Simulation summary

| formula | symmetry | method | high-frequency edge of the phonon DOS [1/cm] | highest zone-center longitudinal optical phonon frequency [1/cm] | centroid of the phonon DOS [1/cm] | TD derived from the average phonon frequency [K] | max. phononic bandgap width [1/cm] | zero-point energy [meV/atom] |
|---|---|---|---|---|---|---|---|---|
| BaAuSF | Cmme | r²SCAN | 331 | 331 | 157 | 301 | 0 | 29.2 |
| ZnBr2 | I41/acd | r2SCAN+rVV10 | 243 | 243 | 125 | 239 | 59 | 23.2 |